| Formula | Space group | Functional | Heat capacity per unit mass at constant volume and 298 K [kJ/(kg K)] |
|---|---|---|---|
| tetragonal Y2Pd2O5 | P42/m | DFT (r2SCAN) | 0.378 |
| rooseveltite (BiAsO4) | - | DFT (r2SCAN) | 0.326 |